Simulation summary

LaO7ScSi2 (No. 5) by DFT-PBE => volume of the unit cell (Z = 2) 287.8 Å³
CNZr2 (No. 166) by PET-OMat-S (machine-learned potential) => volume of the unit cell (hexagonal axes) 151.4 Å³, number of atoms in the cell 12
B2Co3Y (No. 191) by HSEsol => volume of the unit cell 63.60 Å³, number of atoms in the cell 6
OP3TaY2 (No. 71) by SevenNet-0 (machine-learned potential) => volume of the unit cell (Z = 2) 283.6 Å³, volume per atom 20.26 Å³